First-principles data

When amorphous AlYScSiOx (Al:Y:Sc:Si = 56:25:10:9) is calculated with r2SCAN (remark: a learned potential made the glass), the ΔE_f is -3.336 eV atom⁻¹.

When Nb6MoCo (space group Pmmm) is calculated with MACE-MPA-0 (machine-learned potential) (remark: without LO-TO splitting), the highest phonon wavenumber at q = 0 (without LO–TO splitting) is 227 1/cm.

When BiBrSe (space group P-3m1) is calculated with rev-vdW-DF2, the cell volume per atom is 31.6 Å3/atom.

We ran r2SCAN+rVV10 on BeGeAs2 (space group I-42d) and found that its density is 4.90 g/cm3, its E_compound − E_competing phases is -66 meV/atom and its cohesive energy (E_coh) is 3.76 eV atom⁻¹.

When Br-site Cl (Cl(Br)) (site 2 of 2) in potassium thallium bromide (KTl2Br3) (space group C2/m) (1/15 substitution) is calculated with PBEsol, the substitution energy E_sub is -0.19 eV.

When AlCo2Ir2V2Zn (space group P-4m2) is calculated with r2SCAN, the σ_abs/V for a small spherical nanoparticle in water at λ = 400–700 nm is 8.1 μm²/μm³ and the σ_abs/V for a small spherical nanoparticle in water at λ = 700–1350 nm is 3.1 μm²/μm³.

We ran r2SCANh on lithium magnesium rhenium carbide (LiMg4ReC4) (space group Pmmn) and found that its ΔH_f is 0.13 eV atom⁻¹.

When zirconium titanium nitride (Zr5TiN6) (space group P-3m1) is calculated with r2SCAN with the coupling to phonons, the γ (r2SCAN) is 17.48 mJ/(mol K²).

We ran r2SCAN on Ni4SbAs (space group Imma) and found that its nearest-neighbour Ni–As distance is 2.29 angstrom and its nearest-neighbour Ni–Sb distance is 2.54 angstrom.

We ran r2SCAN+rVV10 on amorphous Si-Ba-O-N (cation ratio Si:Ba = 65:35, N/(N+O) = 0.55) (remark: a learned potential made the glass) and found that its harmonic c_V at 100 K is 0.185 J/g·K, its harmonic c_V at 150 K is 0.267 J/g·K, its harmonic c_V at 200 K is 0.335 J/g·K, its harmonic c_V at 250 K is 0.391 J/g·K, its harmonic c_V at 300 K is 0.438 J/g·K and its harmonic c_V at 400 K is 0.506 J/g·K.

We ran PET-OMat-S (machine-learned potential) on TaPt8 intermetallic (space group I4/mmm) (remark: without LO-TO splitting) and found that its highest phonon wavenumber at q = 0 (without LO–TO splitting) is 171 1/cm.

We ran r2SCAN+rVV10 on Zn3AsBr3 (space group Pm) and found that its mean Bader effective charge Q_B of Zn is 0.80 e, its mean Bader effective charge Q_B of As is -0.76 e and its mean Bader effective charge Q_B of Br is -0.55 e.